## Pb<sub>2</sub>Ge<sub>7</sub>Si [Cm]
r²SCAN results
mean distance from Pb to its 4 nearest neighbours: 2.699 Å